Q: What does r²SCAN+rVV10 shifted to the HSE06 gap give for C15H13ClN2O2S (P-1, triclinic)?
A: The refractive index at 589 nm in a direction 43° from the b axis is 1.60, the refractive index at 589 nm in a direction 49° from the b axis is 2.06 and the real part of the refractive index at 589 nm with the electric field 40° off the a axis is 2.15.

Task: estimate the r²SCAN+SOC result for SrVAsO6 (P-31c, trigonal).
Answer: spin-orbit-induced spin splitting in the valence band 0.00 meV, valence-band spin-splitting coefficient α 0.00 eV Å, spin-orbit-induced spin splitting in the conduction band 0.00 meV and spin-splitting strength α in the conduction band 0.00 eV Å

Q: What does DFT (PBEsol) give for ZrIrP (Pnma)?
A: The Debye temperature from elastic constants is 428.8 K.

Task: estimate the hybrid DFT (HSE06) result for TlSc(CO3)2 (C2/c, monoclinic).
Answer: calculated min. direct gap 5.53 eV, calculated band gap including spin-orbit coupling 5.24 eV and calculated min. direct gap (incl. SOC) 5.51 eV

Task: estimate the r²SCAN with HSE06 band edges result for N replacing O in LiZn(CO3)(OH) (Pmn2_1, orthorhombic) (site 2a at 0 0.15 0.2) (remark: further charges may be stable).
Answer: PL FWHM (300 K, electron capture, initial charge 0) 0.84 eV

Q: What does DFT (r2SCAN) give for MnCu3Zn6 (P2_1/m, monoclinic)?
A: The ΔEf is -0.09 eV/atom.

Q: What does r²SCAN+D4 give for GaSb24As7S48 (Cm, monoclinic)?
A: The ΔEf is -0.28 eV/atom.

Q: What does r²SCAN+rVV10 give for GeBr2 (P21/c)?
A: The stiffness matrix element C46 is -1.0 GPa.